DFT results

According to DFT (LDA), Bi2NiNb6 (space group P-62m) has a unit-cell volume (9 atoms) of 164.6 Å³.

According to MS0, SnZrSe2Te2 (space group C2/m) has a unit cell volume (Z = 2) of 348.2 Å³.